1. monoclinic RhNbF8 (P2_1/c, no. 14): r2SCAN+rVV10 net magnetic moment μ 0.00 μB/atom
2. cubic ordered In0.75Ga0.25Bi (P-43m, no. 215), Ge at the Ga position (Ge_Ga), site fraction 1/4: SG4 density of electronic states g(E) within roughly 0.4 eV on either side of the Fermi level 0.474 states/eV per atom
3. hexagonal Sc3Ni7B2 (P6_3/mmc, no. 194): r²SCAN CIELAB lightness L* 81, CIELAB a* 1, CIELAB b* 6, chroma (C*ab) 6
4. monoclinic ZrO2 (P21/c), Sr on Zr's site next to a vacancy of O: PBE0 acceptor ionization energy (0/-) 4.69 eV, trap level Et − Ev (-/2-) 5.21 eV
5. Fe5Ge2 (Ibam), -1% biaxial strain in the (001) plane: PBEsol+DMFT computed bandgap 0.00 eV
6. Ta3MoZn2C2 (P3m1): rev-vdW-DF2 density of electronic states g(E) within roughly 0.2 eV on either side of the Fermi level 0.314 states/eV per atom
7. trigonal ScInS2 (P-3m1, no. 164): PET-MAD-S 1.6 (machine-learned potential) E_form -1.50 eV atom⁻¹
8. Lu7Pd2Te2 (Imm2): r²SCAN width of the hyperbolic frequency range 0.00 eV, average interband ε₂ between 800 and 2500 nm 27
9. orthorhombic LaPdCd2 (Cmcm, no. 63): r²SCAN La 5d PDOS at EF (states/eV/La atom) 0.78, La 4f PDOS at EF (states/eV/La atom) 0.088, Pd 4d PDOS at EF (states/eV/Pd atom) 0.11, Cd 4d PDOS at EF (states/eV/Cd atom) 0.007
10. monoclinic Cs3SbAt (C2/m, no. 12): r2SCAN+rVV10 E_form -0.98 eV atom⁻¹
11. cubic TiRuCoGa (F-43m, no. 216): HSE average volume per atom 12.9 Å^3/atom
12. SrS4O13 (C2/c): r²SCAN electron effective mass along b 0.73 m0, electron effective mass along a direction 14° from [101] 0.79 m0, electron effective mass along a direction 12° from [10−1] 1.0 m0
13. Sr3Pd7Si2 (R-3m): r²SCAN K0 87 GPa
14. RhLi7 (Fm-3m), +3.38% shear strain between [001] and [110]: HSE computed bandgap 0.00 eV
15. monoclinic Rb3SmTm2Te6 (C2/m, no. 12): r2SCAN+rVV10 E_form -1.64 eV atom⁻¹
16. monoclinic SrMn(AsO4)2 (C2/m, no. 12): r2SCAN+U oxygen 2p occupation number per atom 5.0, occupied O 2p band center relative to the valence band maximum -2.51 eV
17. rhombohedral Na2TlPuCl6 (R3, no. 146): r2SCAN+rVV10 energy above the ground-state hull 56 meV atom⁻¹, cohesive energy (E_coh) 3.69 eV atom⁻¹, ρ_calc 4.16 g/cc, formation energy per atom including spin-orbit coupling -2.038 eV atom⁻¹
18. tetragonal Pb4GeTe5 (I4, no. 79): HSE computed minimum direct band gap 1.21 eV, computed Eg (with SOC) 0.40 eV, computed minimum direct band gap with spin-orbit coupling 0.40 eV
19. trigonal BaCa2SrTaNbO9 (P3m1, no. 156): AM05 average volume per atom 15.6 Å^3/atom
20. monoclinic AgHg2InTe3Se (Cm, no. 8): PET-MAD-S 1.6 (machine-learned potential) average volume per atom 33.2 Å^3/atom
21. Pt2TlBi3 (P-3m1): r2SCAN+rVV10 average volume per atom 26.0 Å^3/atom
22. cubic PuIn3 (Pm-3m, no. 221), (110) face, outermost layer half a plane of PuIn, subsurface 2 In: r²SCAN workfunction 3.39 eV
23. Sc2Ru3Sn (P-3m1): r²SCAN K0 173 GPa
24. monoclinic KLiScCl5 (C2/c, no. 15): r2SCAN+rVV10 hole mass 5° off the bc-plane normal 3.6 m0, hole effective mass along b 4.4 m0, m* of holes at 5° from the c-axis 9.4 m0